double perovskite OsFeCa2O6
functional: r2SCAN+U
compression modulus: 180 GPa

ZnMoO4 [P-1], temperature: 300
functional: Boltzmann equation in r2SCAN
directionally averaged lattice thermal conductivity κ_L at room temperature from the r2SCAN phonon BTE: 1.28 W m-1 K-1
lattice thermal conductivity along the least conductive direction at room temperature (BTE, r2SCAN): 1.18 W m-1 K-1
r2SCAN Boltzmann-transport lattice thermal conductivity anisotropy (highest/lowest direction) at room temperature: 1.16
r2SCAN average phonon linewidth-to-frequency ratio at room temperature: 5.6 %
off-diagonal share of κ_lat at room temperature with the r2SCAN meta-GGA: 41 %

Ga2SrTe4 [I422]
functional: r2SCAN+rVV10 and r2SCAN
electron Fröhlich coupling constant: 0.525
stabilisation energy of the electron polaron: 10 meV
electron polaron effective mass: 0.23 m0
α_h: 0.757
h⁺ polaron binding energy: 15 meV
effective mass of the hole polaron: 0.36 m0

Y3BS6 [Cmc21]
functional: r2SCAN
nearest-neighbour bond length d(B–S): 1.95 Å
nearest-neighbour bond length d(Y–S): 2.64 Å

Mn4Ir7Ge6 [Im-3m]
functional: r2SCAN
reflectance (λ = 450 nm): 49 %
reflectance (λ = 550 nm): 50 %
reflectance (λ = 633 nm): 46 %
reflectance (λ = 650 nm): 45 %

Ba3Nb2O8 (0001) [R-3m] grown on PbS (100) [Fm-3m]
functional: r2SCAN+rVV10 with HSE06 band edges
ΔE_v (Ba3Nb2O8 relative to PbS): -3.09 eV

Li5ReN4 [Pmmn], at 600 K
functional: r2SCAN
lattice component of thermal conductivity (κ_l): 3.9 W m-1 K-1
isotopically pure κ_ph: 3.9 W m-1 K-1
lattice thermal conductivity at a crystallite size of 100 nm: 3.1 W m-1 K-1
lattice component of thermal diffusivity: 1.1 mm²/s
volumetric heat capacity at constant volume: 3.48 MJ/(m³ K)
heat-capacity-weighted anharmonic linewidth (% of frequency): 4.9

SnTi3O7 [P21/m]
functional: HSE06
optical permittivity ε_opt: 5.65
optical refractive index: 2.38
linear birefringence: 0.082
sub-gap reflectivity R: 0.166
electronic polarizability volume: 19.1 Å³ per formula unit

PdZn6Co [P4/mmm], external pressure of 15 GPa
functional: r2SCAN
ΔV/V: -8.524 %

C13H19NO4S [P21]
functional: r2SCAN+rVV10
N 2p orbital occupancy per atom: 3.5
VBM-referenced center of mass of the occupied N 2p partial DOS: -4.45 eV
S 3p orbital occupancy per atom: 1.5
VBM-referenced center of mass of the occupied S 3p partial DOS: -6.96 eV

CoAgF4 (010) [Cmmm], 3.6 Å thick layer
functional: HSE06
remark: not the ground state
surface ionization energy: 8.50 eV

SnHgAg2Se2Te2 [C2], Cu substituting for Ag, on 1 of 8 sublattice sites
functional: HSE06
calculated widest DOS gap near the Fermi level E_F: 0.398 eV
calculated energy gap between occupied and unoccupied states: 0.398 eV

Al3CoTi2 [P63/mmc]
functional: r2SCAN
absolute value of the nuclear quadrupole coupling constant of cobalt: 0.875 MHz
highest NQR transition frequency for Co: 0.187 MHz
V_zz at the Al nucleus: -1.38 ×10²¹ V/m²
asymmetry parameter η of the Al EFG tensor: 0.50
absolute value of the nuclear quadrupole coupling constant of aluminum: 4.90 MHz
highest NQR transition frequency for Al: 1.41 MHz

Mn3Li8Ge4O15 [Cm]
functional: r2SCAN+U
density ρ: 3.71 g/cm3
E_compound − E_competing phases: 45 meV/atom

Ag2SrS2 [I4/mmm]
functional: PBEsol+D3
remark: without LO-TO splitting
highest phonon wavenumber at q = 0 (without LO–TO splitting): 278 cm^-1

Nb3S4 [P-3m1]
functional: r2SCAN+rVV10
remark: metallic, and in good metals electrons carry most of the heat
B/G: 1.64
longitudinal wave velocity: 5.00 km/s
transverse sound velocity: 2.90 km/s
Debye velocity: 3.21 km/s
Debye temperature: 371 K
κ_ph,min: 0.90 W m-1 K-1

La2Ir4Ge3P [P-4m2]
functional: r2SCAN
elastic modulus c11: 260 GPa
elastic modulus c12: 119 GPa
elastic modulus c13: 119 GPa
elastic modulus c33: 256 GPa
elastic modulus c44: 73.5 GPa
elastic modulus c66: 60.5 GPa

CeSF [P4/nmm], temp. 300 K
functional: r2SCAN
phononic part of the thermal conductivity for heat flow along the crystallographic a axis: 4.9 W m-1 K-1
lattice thermal conductivity along [010]: 4.9 W m-1 K-1
LTC along the c-axis: 4.3 W m-1 K-1

AlGaCu4TiSc [P4/mmm]
functional: r2SCAN
V_zz at the Ga nucleus: -0.33 ×10²¹ V/m²
asymmetry parameter η of the Ga EFG tensor: 0.00
absolute value of the nuclear quadrupole coupling constant of gallium: 1.37 MHz
highest NQR transition frequency for Ga: 0.684 MHz
V_zz at the Al nucleus: -0.12 ×10²¹ V/m²
asymmetry parameter η of the Al EFG tensor: 0.00

ScHfCoNi [F-43m], +1.12% shear strain between [001] and [110]
functional: HSE06
average DOS within approximately ±0.2 eV of the Fermi level: 0.517 states/eV per atom
average electron speed at the Fermi level: 5.381 10⁵ m/s
energy difference ΔE with respect to the unstrained lattice: 0.402 meV/atom
shear stress component: 0.716 GPa

PtPdIrRh [R3m]
functional: r2SCAN
total DOS at the Fermi energy calculated with SOC: 1.22 per eV per atom

NpY6O12 [R-3]
functional: r2SCAN+U
V_zz at the Y nucleus: -11.1 ×10²¹ V/m²
asymmetry parameter η of the Y EFG tensor: 0.35

Ag3InAl2Se6 [I-42d]
functional: HSEsol
calculated direct band gap: 1.679 eV

a-SiO2-Y2O3-B2O3 (molar ratio 70.1:26:3.9)
functional: r2SCAN+rVV10
remark: a learned potential made the glass
harmonic vibrational heat capacity per unit mass at 100 K: 0.229 kJ/(kg K)
harmonic vibrational heat capacity per unit mass at 150 K: 0.347 kJ/(kg K)
harmonic vibrational heat capacity per unit mass at 200 K: 0.439 kJ/(kg K)
harmonic vibrational heat capacity per unit mass at 250 K: 0.513 kJ/(kg K)
harmonic vibrational heat capacity per unit mass at room temperature: 0.572 kJ/(kg K)
harmonic vibrational heat capacity per unit mass at 400 K: 0.659 kJ/(kg K)